According to DFT (r2SCAN), SrZnSn2 (P21/m) has a perceptual lightness L* of 75, an a* (CIELAB colour) of 2, a CIELAB yellow-blue coordinate b* of -5 and a CIELAB chroma of 5.
According to r2SCAN+rVV10, tetragonal La5 Se4 Sn1 (I4/m) has a perceptual lightness L* of 61, an a* (CIELAB colour) of 0.00, a CIELAB yellow-blue coordinate b* of 2 and a CIELAB chroma of 2.